a-Zr16.67Si16.67O66.67, v_O | hybrid DFT (HSE06) (remark: this method missed its lab check; a learned potential made the glass; only 2 of 6 sites gave a value) | standard deviation of the site distribution of vertical levels for the 0 to -1 transition, referenced to the valence band top: 0.05 eV
amorphous HfAl2O5, electrons trapped by the film itself | hybrid DFT (HSE06) (remark: this method missed its lab check; a learned potential made the glass) | standard deviation of the site distribution of vertical levels for the -1 to 0 transition, referenced to the valence band top: 0.39 eV | standard deviation of the site distribution of vertical levels for the -2 to -1 transition, referenced to the valence band top: 0.68 eV
a-Hf16.67Si16.67O66.67, Sb_Si | hybrid DFT (HSE06) (remark: this method missed its lab check; a learned potential made the glass) | standard deviation of the site distribution of vertical levels for the +1 to 0 transition, referenced to the valence band top: 0.14 eV | standard deviation of the site distribution of vertical levels for the 0 to +1 transition, referenced to the valence band top: 0.17 eV | standard deviation of the site distribution of vertical levels for the 0 to -1 transition, referenced to the valence band top: 0.85 eV | standard deviation of the site distribution of vertical levels for the -1 to 0 transition, referenced to the valence band top: 0.49 eV
a-Si42.86N57.14 (at.%), In_Si | hybrid DFT (HSE06) (remark: this method missed its lab check in oxides; a learned potential made the glass; only 3 of 6 sites gave a value) | standard deviation of the site distribution of vertical levels for the -3 to -2 transition, referenced to the valence band top: 0.44 eV
amorphous WO3, N on O's site | hybrid DFT (HSE06) (remark: this method missed its lab check; a learned potential made the glass) | standard deviation of the site distribution of vertical levels for the 0 to +1 transition, referenced to the valence band top: 0.27 eV | standard deviation of the site distribution of vertical levels for the 0 to -1 transition, referenced to the valence band top: 0.45 eV | standard deviation of the site distribution of vertical levels for the -1 to 0 transition, referenced to the valence band top: 0.28 eV
a-La20Al20O60, Ta_La | hybrid DFT (HSE06) (remark: this method missed its lab check; a learned potential made the glass; only 3 of 6 sites gave a value) | standard deviation of the site distribution of vertical levels for the +2 to +1 transition, referenced to the valence band top: 0.21 eV | standard deviation of the site distribution of vertical levels for the +1 to 0 transition, referenced to the valence band top: 0.26 eV